Computed values

crystal & space group & method & result \\
\hline
LaO6Y3 & No. 8 & r2SCAN & unit-cell volume 285.6 Å³; number of atoms in the cell 20 \\
CaHPZn & No. 166 & r2SCAN & unit-cell volume (hexagonal axes, 24 atoms) 397.8 Å³ \\